Computed values

Q: What does GGA-PBEsol give for ordered In₀.₇₅Ga₀.₂₅N (space group Pm-3m)?
A: The bulk modulus K is 186 GPa.

Q: What does r2SCAN meta-GGA give for CaRh₂P₂ (space group P3₂21)?
A: The bulk modulus K is 131 GPa.

Q: What does GGA-PBEsol give for Zr₃MoC₂N₂ (space group P-6m2)?
A: The bulk modulus K is 279 GPa.

Task: estimate the r2SCAN meta-GGA result for U2Ti (space group P6/mmm).
Answer: bulk modulus K 138 GPa

Q: What does r2SCAN+rVV10 give for CuClF10 (space group P21/c)?
A: The bulk modulus K is 16 GPa.

Q: What does r2SCAN meta-GGA give for Ta2RuPdSn2 (space group I-42d)?
A: The bulk modulus K is 171 GPa.

Q: What does r2SCAN meta-GGA give for HfTi₂N₄ (space group Cmcm)?
A: The bulk modulus K is 266 GPa.

Task: estimate the r2SCAN meta-GGA result for iridium(IV) fluoride (space group P2₁2₁2₁).
Answer: bulk modulus K 44 GPa

Q: What does r2SCAN+rVV10 give for chalcopyrite lithium gallium diselenide?
A: The bulk modulus K is 42 GPa.

Q: What does r2SCAN meta-GGA give for Mg₅In₃ (space group Fmmm)?
A: The bulk modulus K is 46 GPa.

Q: What does r2SCAN+rVV10 give for La6Sn2SbSe3 (space group C2/m)?
A: The bulk modulus K is 60 GPa.

Task: estimate the r2SCAN meta-GGA result for Ta₃Mo₃B₄ (space group Amm2).
Answer: bulk modulus K 298 GPa

Q: What does GGA-PBEsol give for Ni₃SeS (space group R3)?
A: The bulk modulus K is 136 GPa.

Task: estimate the r2SCAN meta-GGA result for MgPtGa (space group F-43m).
Answer: bulk modulus K 103 GPa

Q: What does DFT-LDA give for CuPbBi (space group F-43m)?
A: The bulk modulus K is 69 GPa.

Task: estimate the r2SCAN+rVV10 result for C₁₀H₁₈CaCl₂N₂O₄ (space group P2₁/c).
Answer: bulk modulus K 22 GPa